At the r2SCAN meta-GGA level, TiN on CdTe(110) shows an interface energy of 1.54 J/m².
According to r²SCAN+U, orthorhombic SrMg14FeO16 [Pmmm] has a mean on site force constant (Sr) of 332 N/m, a mean on site force constant (Mg) of 163 N/m, a mean on site force constant (Fe) of 226 N/m and a mean on site force constant (O) of 180 N/m.
At the r2SCAN meta-GGA level, hexagonal Hf2Ni3Al [P6_3/mmc] shows an interband ε2 (3 eV) of 14 and an interband ε2 (5 eV) of 7.9.
According to r2SCAN meta-GGA, the hexagonal MoAl5 (0001) surface [P6_322] (MoAl2-terminated, with 3 Al beneath and, on the other side, terminated by 3 Al, with MoAl2 beneath) has a mean surface energy of 1.68 J/m² and a mean tensile surface stress averaged over directions of 3.5 N/m.
In the lab, InF3 (R-3c) shows a formation enthalpy of -1189 kJ/mol. According to r2SCAN meta-GGA, cubic InF3 [Im-3] has a formation energy of -2.80 eV/atom.
At the r2SCAN meta-GGA level, tetragonal K2TeBr6 [I4/m] shows an electron effective mass of 0.64 m_e.
According to r²SCAN+DMFT at 600 K with a fixed double counting, tetragonal BaCrS2 [P4/nmm] has a magnetic ions' share of the states at the poorer edge of the gap by DMFT, taken as 0 if there is no gap or a wide band sets it of 0.00 % and a mean lasting moment of the Cr atoms by DMFT of 3.74 μB.
According to r²SCAN+rVV10, the 189Os Mössbauer effect in rhombohedral CsOsCl6 [R-3m] has an isomer shift against a source of ¹⁸⁹Ir (Os) of 0.16 mm/s.
According to DFT (PBEsol), AlB2-type VB2 (-1.5% [0001] uniaxial strain) has a density of states within about 0.2 eV of the Fermi level of 0.385 states/eV per atom, a mean Fermi velocity of 5.108 10⁵ m/s, an energy relative to the unstrained cell of 2.591 meV/atom and a uniaxial stress, positive in tension of -7.133 GPa.
According to r2SCAN meta-GGA, C15 ScNi2 has a permittivity at 633 nm (ε1) of -15 and a permittivity at 633 nm (ε2) of 19.
According to r²SCAN+rVV10, trigonal CoScVS4 [P3] (remark: the magnetic order is undecided) has a largest atomic moment of 2.15 μB, a magnetisation of 0.18 T and a lead of parallel spins over the best other order of -89 meV per magnetic atom.
According to r²SCAN + spin-orbit coupling, hole carriers in cubic TiCoBi [F-43m] (remark: The undoped crystal's own electrons and holes change the coefficient by 10 μV/K or more up to 10¹⁹ per cm³ at 900 K, and the second set's often at heavier doping and lower temperature too. Those values hang on the gap, and on giving electrons and holes the same relaxation time. HSE06 gives these bands a gap of 1.10 eV) has a Seebeck coefficient at 900 K (doping 1e+18 per cm³) of 249 μV/K, a Seebeck coefficient at 900 K (doping 1e+19 per cm³) of 596 μV/K, a Seebeck coefficient at 900 K (doping 1e+20 per cm³) of 449 μV/K and a Seebeck coefficient at 900 K (doping 1e+21 per cm³) of 262 μV/K.